First-principles data

DFT-r2SCAN gives CaFeRhAs2 (space group I-4m2) a magnetic moment per formula unit of 0.00 μB.
DFT-r2SCAN predicts that elpasolite Cs2NaYCl6 has a magnetic moment per formula unit of 0.00 μB.
vdW-DF-C09 gives Nb2CoAl3 (space group Cmmm, No. 65) (remark: another spin order may be lower) a total magnetization per formula unit of 0.50 μ_B.
DFT-r2SCAN gives CsCl-type NpAs (space group Pm-3m, No. 221) a total magnetic moment per formula unit of 3.99 μB.
DFT-r2SCAN gives CuW2N3 (space group P-3m1, No. 164) a total magnetic moment of 0.00 μB per formula unit.
r2SCAN+rVV10 predicts that Tl2Cu2ThTe4 (space group C2/m, No. 12) has a net magnetic moment of 0.00 μB/formula unit.
DFT-PBEsol gives CoAu2In (space group Pmmm, No. 47) a total magnetization per formula unit of 0.00 μ_B.
r2SCAN+rVV10 predicts that CoNb2S6 (space group P-3m1) (remark: the magnetic order is undecided) has a total magnetic moment of 0.00 μB per formula unit.
DFT-r2SCAN gives Sr3Ti3O8 (space group Pmma) (remark: the magnetic order is undecided) a magnetic moment of 0.45 μB/formula unit.
r2SCAN+rVV10 predicts that MnVS2 (space group R3m, No. 160) has a net moment of 0.00 μB/formula unit.
DFT-r2SCAN predicts that NaLiAuIn (space group F-43m, No. 216) has a total magnetic moment of 0.00 μB per formula unit.
r2SCAN+U predicts that TaV2O6 (space group Amm2, No. 38) has a total magnetic moment of 3.00 μB/formula unit.
DFT-r2SCAN predicts that BaCo2Ga6Al3 (space group P6/mmm, No. 191) has a total spin moment of 0.00 μB per formula unit.
DFT-r2SCAN predicts that Na5Ti2Sb4 (space group C2, No. 5) has a total magnetization per formula unit of 0.00 μ_B.
r2SCAN+SOC gives Ba2RuAlO6 (space group Fm-3m, No. 225) (remark: not the ground state) a total spin moment per formula unit of 2.99 μB.
DFT-r2SCAN predicts that Hf4InGaC2 (space group P-6m2, No. 187) has a net magnetic moment of 0.00 μB/formula unit.